AlPd₂MgSr in I4̄m2 by DFT (r2SCAN) => E_hull 45 meV atom⁻¹, atomization energy per atom 3.72 eV/atom, Fermi-level density of states 0.41 per eV per atom, unrenormalised electronic heat capacity coefficient 4.80 mJ/(mol K²), ρ_calc 5.57 g/cm^3
Pa₂H₅ in Ibam by DFT (r2SCAN) => E_hull 26 meV atom⁻¹, atomization energy per atom 3.86 eV/atom, Fermi-level density of states 0.49 per eV per atom, unrenormalised electronic heat capacity coefficient 8.05 mJ/(mol K²), ρ_calc 11.25 g/cm^3, ΔE_f with SOC -0.384 eV/atom
Zn₃AgMg₄ in R3̄m by DFT (r2SCAN) => E_hull 52 meV atom⁻¹, atomization energy per atom 1.87 eV/atom, Fermi-level density of states 0.29 per eV per atom, unrenormalised electronic heat capacity coefficient 5.52 mJ/(mol K²), ρ_calc 4.76 g/cm^3
CuNi₁₅Fe₄ in P4/mmm by DFT (r2SCAN) => E_hull 8 meV atom⁻¹, atomization energy per atom 4.71 eV/atom, Fermi-level density of states 0.62 per eV per atom, unrenormalised electronic heat capacity coefficient 29.2 mJ/(mol K²), ρ_calc 8.97 g/cm^3
BaLa3Mn4O12 in Pmm2 by r²SCAN+U => E_hull 0.0 meV atom⁻¹, Fermi-level density of states 0.09 per eV per atom, unrenormalised electronic heat capacity coefficient 4.0 mJ/(mol K²), ρ_calc 6.68 g/cm^3
LaTe₂ in Pma2 by r²SCAN+rVV10 => E_hull 0.0 meV atom⁻¹, atomization energy per atom 4.72 eV/atom, Fermi-level density of states 0.09 per eV per atom, unrenormalised electronic heat capacity coefficient 0.66 mJ/(mol K²), ρ_calc 6.81 g/cm^3, ΔE_f with SOC -1.637 eV/atom; vs measured: LaTe2 (Fe2As structure, P4/nmm): density = 6.82 g/cm³
ordered MnSb₀.₅As₀.₅ in P6̄m2 by DFT (r2SCAN) => E_hull 38 meV atom⁻¹, atomization energy per atom 3.27 eV/atom, Fermi-level density of states 0.42 per eV per atom, unrenormalised electronic heat capacity coefficient 1.98 mJ/(mol K²), ρ_calc 6.49 g/cm^3, ΔE_f with SOC -0.303 eV/atom
IrCo₂ScB in P4/mmm by DFT (r2SCAN) => E_hull 111 meV atom⁻¹, atomization energy per atom 5.83 eV/atom, Fermi-level density of states 0.32 per eV per atom, unrenormalised electronic heat capacity coefficient 3.75 mJ/(mol K²), ρ_calc 9.71 g/cm^3, ΔE_f with SOC -0.464 eV/atom
Pd₂Sr₈N in C2/m by r²SCAN+rVV10 => E_hull 51 meV atom⁻¹, atomization energy per atom 3.05 eV/atom, Fermi-level density of states 0.58 per eV per atom, unrenormalised electronic heat capacity coefficient 15.2 mJ/(mol K²), ρ_calc 3.78 g/cm^3
AlTi₃ in Pm3̄n by DFT (r2SCAN) => E_hull 66 meV atom⁻¹, atomization energy per atom 4.64 eV/atom, Fermi-level density of states 0.88 per eV per atom, unrenormalised electronic heat capacity coefficient 8.28 mJ/(mol K²), ρ_calc 4.21 g/cm^3; vs measured: AlTi3 (P63/mmc): density = 4.2 g/cm³
AlGa₂La in Ama2 by DFT (r2SCAN) => E_hull 68 meV atom⁻¹, atomization energy per atom 3.90 eV/atom, Fermi-level density of states 0.31 per eV per atom, unrenormalised electronic heat capacity coefficient 2.92 mJ/(mol K²), ρ_calc 5.80 g/cm^3
Sn₂NbTi₃ in Cmmm by DFT (r2SCAN) => E_hull 27 meV atom⁻¹, atomization energy per atom 4.85 eV/atom, Fermi-level density of states 0.60 per eV per atom, unrenormalised electronic heat capacity coefficient 8.46 mJ/(mol K²), ρ_calc 7.14 g/cm^3, ΔE_f with SOC -0.352 eV/atom
PtNi₂Fe₆ in C2/m by DFT (r2SCAN) => E_hull 52 meV atom⁻¹, atomization energy per atom 4.87 eV/atom, Fermi-level density of states 0.63 per eV per atom, unrenormalised electronic heat capacity coefficient 13.41 mJ/(mol K²), ρ_calc 9.88 g/cm^3, ΔE_f with SOC -0.094 eV/atom
Ga₂PtY₈ in C2/m by DFT (r2SCAN) => E_hull 83 meV atom⁻¹, atomization energy per atom 4.52 eV/atom, Fermi-level density of states 0.72 per eV per atom, unrenormalised electronic heat capacity coefficient 18.6 mJ/(mol K²), ρ_calc 5.82 g/cm^3, ΔE_f with SOC -0.487 eV/atom
Sn₃Au₂Sr₂ in Cmcm by DFT (r2SCAN) => E_hull 76 meV atom⁻¹, atomization energy per atom 3.51 eV/atom, Fermi-level density of states 0.34 per eV per atom, unrenormalised electronic heat capacity coefficient 5.67 mJ/(mol K²), ρ_calc 8.07 g/cm^3, ΔE_f with SOC -0.625 eV/atom
Zn₃Ir₂Zr₃ in P6̄2m by DFT (r2SCAN) => E_hull 113 meV atom⁻¹, atomization energy per atom 5.05 eV/atom, Fermi-level density of states 0.58 per eV per atom, unrenormalised electronic heat capacity coefficient 10.96 mJ/(mol K²), ρ_calc 9.75 g/cm^3, ΔE_f with SOC -0.581 eV/atom
La3Ru2Si4 in C2/m by DFT (r2SCAN) => E_hull 83 meV atom⁻¹, atomization energy per atom 5.58 eV/atom, Fermi-level density of states 0.59 per eV per atom, unrenormalised electronic heat capacity coefficient 12.51 mJ/(mol K²), ρ_calc 6.31 g/cm^3
Co₄LaCaGe₄ in P4/mmm by DFT (r2SCAN) => E_hull 8 meV atom⁻¹, atomization energy per atom 4.50 eV/atom, Fermi-level density of states 0.51 per eV per atom, unrenormalised electronic heat capacity coefficient 11.9 mJ/(mol K²), ρ_calc 6.96 g/cm^3
Ni₄MgB₄ in P4₂/n by DFT (r2SCAN) => E_hull 102 meV atom⁻¹, atomization energy per atom 5.23 eV/atom, Fermi-level density of states 0.47 per eV per atom, unrenormalised electronic heat capacity coefficient 10.08 mJ/(mol K²), ρ_calc 5.66 g/cm^3
Nb₅Si₂Sb in I4/mcm by DFT (r2SCAN) => E_hull 16 meV atom⁻¹, atomization energy per atom 6.11 eV/atom, Fermi-level density of states 0.49 per eV per atom, unrenormalised electronic heat capacity coefficient 9.28 mJ/(mol K²), ρ_calc 7.78 g/cm^3, ΔE_f with SOC -0.605 eV/atom
Sr5Ca5Mg2 in C2/m by DFT (r2SCAN) => E_hull 65 meV atom⁻¹, atomization energy per atom 1.88 eV/atom, Fermi-level density of states 1.15 per eV per atom, unrenormalised electronic heat capacity coefficient 32.5 mJ/(mol K²), ρ_calc 2.14 g/cm^3
ordered ScPt₂Ga₀.₅Al₀.₅ in P4/mmm by DFT (r2SCAN) => E_hull 92 meV atom⁻¹, atomization energy per atom 5.75 eV/atom, Fermi-level density of states 0.41 per eV per atom, unrenormalised electronic heat capacity coefficient 3.88 mJ/(mol K²), ρ_calc 12.51 g/cm^3, ΔE_f with SOC -1.065 eV/atom
Nb₆TaSb in Amm2 by DFT (r2SCAN) => E_hull 76 meV atom⁻¹, atomization energy per atom 6.26 eV/atom, Fermi-level density of states 0.74 per eV per atom, unrenormalised electronic heat capacity coefficient 14.00 mJ/(mol K²), ρ_calc 9.75 g/cm^3, ΔE_f with SOC -0.125 eV/atom
ScPtAl5 in P4/mmm by DFT (r2SCAN) => E_hull 37 meV atom⁻¹, atomization energy per atom 4.63 eV/atom, Fermi-level density of states 0.29 per eV per atom, unrenormalised electronic heat capacity coefficient 4.83 mJ/(mol K²), ρ_calc 5.18 g/cm^3, ΔE_f with SOC -0.671 eV/atom